Calculated properties

PBEsol gives tetragonal Au$_{8}$Al (I4/mmm) a unit cell volume of 301.6 Å³ and a number of formula units Z of 2.
PBEsol gives tetragonal Al$_{5}$InN$_{6}$ (P4/mmm) a unit cell volume of 110.0 Å³, a number of formula units Z of 1 and a volume per atom of 9.169 Å³.